tetragonal Bi2Pd2ZrMg (I-42d)
functional: r2SCAN meta-GGA
isochoric heat capacity (50 K): 57.0 J/(mol K)
isochoric heat capacity (100 K): 109.8 J/(mol K)
isochoric heat capacity (200 K): 137.4 J/(mol K)
isochoric heat capacity (298 K): 144.0 J/(mol K)
isochoric heat capacity (600 K): 148.2 J/(mol K)
isochoric heat capacity (1000 K): 149.4 J/(mol K)

KPd2O3 (R-3m)
functional: r2SCAN meta-GGA
isochoric heat capacity (50 K): 23.4 J/(mol K)
isochoric heat capacity (100 K): 53.4 J/(mol K)
isochoric heat capacity (200 K): 96.0 J/(mol K)
isochoric heat capacity (298 K): 118.8 J/(mol K)
isochoric heat capacity (600 K): 140.4 J/(mol K)
isochoric heat capacity (1000 K): 146.4 J/(mol K)